Calculated properties

We ran LDA on W2RuPt [P4/mmm] and found that its lowest optical phonon at the zone centre (negative if imaginary) is 122.7 cm⁻¹. We ran r²SCAN on hexagonal PrZn5 [No. 191] and found that its reflectance (450 nm) is 58 %, its reflectance (550 nm) is 56 %, its reflectance (633 nm) is 54 % and its reflectance (650 nm) is 54 %. When γ-Mg2GeO4 is calculated with GW (G₀W₀@r2SCAN), the calculated band gap is 6.56 eV. As measured, Mg2GeO4 (spinel, Fd-3m) has an optical gap of 5.1 eV (film, spectroscopic ellipsometry). When rhombohedral Sr2La2ZnW2O12 [No. 166] is calculated with SOGGA, the calculated smallest direct gap is 2.819 eV. We ran N12 on triclinic C7H7NO3Se [No. 2] (remark: doubtful: it includes the strain energy of another functional's geometry) and found that its formation energy is -0.12 eV/atom. We ran PBEsol on trigonal K3NaMoWO8 [No. 156] and found that its highest zone-centre vibration of the computed cell is 942.0 cm⁻¹. When rhombohedral BaMg3(CO3)4 [No. 155] is calculated with r²SCAN, the calculated band gap is 5.49 eV. We ran r2SCAN shifted to the HSE06 gap on monoclinic Sr7Re4O19 [No. 12] and found that its refractive index at long wavelengths is 3.35, its electronic permittivity is 11.2, its refractive index at 589 nm is 0.80, its birefringence at long wavelengths is 1.020, its birefringence at 589 nm is 0.895 and its onset of direct absorption at 1 per μm is 1.18 eV. When orthorhombic TaNiSi [No. 62] is calculated with r²SCAN, the unscreened plasma energy of free electrons is 2.72 eV, the least unscreened plasma energy over polarisations is 2.33 eV, the lowest plasmon is 21.34 eV, the sunlight absorbed by an opaque piece is 48 %, the daylight through a 10 nm film is 23 % and the width of hyperbolic range is 0.00 eV. We ran r²SCAN on Mg2Co6C [Fm-3m] and found that its colour CIELAB (L*) is 80, its colour CIELAB (a*) is -1, its colour CIELAB (b*) is 1 and its colour CIELAB (C*) is 1. We ran r²SCAN on orthorhombic SrAg5Zn2 [No. 71] and found that its daylight through a 10 nm film is 40 %, its width of hyperbolic range is 0.00 eV and its mean interband ε2 from 800 to 2500 nm is 42. When NaSrZnBi [F-43m] (on the lattice of NaSrHgBi) is calculated with r²SCAN, the mean distance to the nearest neighbour is 3.419 Å and the mean distance from the Zn site to its 8 nearest neighbours is 3.419 Å.